First-principles data

PtNiSi4 (P4/mmm, #123) was studied in PET-OMAD-S (machine-learned potential), where its energy of mixing from NiSi2 and PtSi2 in the Fm-3m structure equals 18.41 meV/atom.